Simulation summary

AuBe5-type ZrNi5 (F-43m) by PBEsol+DMFT at 600 K with a fixed double counting, paramagnetic → computed paramagnetic-phase band gap from dynamical mean-field theory 0.0 eV, DMFT quasiparticle mass enhancement m*/mb 1.7, DMFT-calculated electronic heat capacity coefficient per f.u. 31.7 mJ/(mol K²), largest instantaneous local magnetic moment along one axis from DMFT 1.03 μB, largest screened local moment along one axis from paramagnetic DMFT 0.4 μB [measured: band gap = 0 eV (AuBe5 type, a metal, no gap), Sommerfeld coefficient = 34.5 mJ/(mol K²) (AuBe5 type)]
tetragonal Tb3Rh2Pd2In (P4/mmm) by a learned potential, quasi-harmonic to first order, at constant pressure, on a structure that the potential relaxed and DFT didn't → constant-pressure heat capacity at 300 K from a machine-learning potential 199.2 J/(mol K)